Pb3GeTeSe3 (space group Cm) / PET-MAD-S 1.6 (machine-learned potential) / cell volume (Z = 2): 491.1 Å³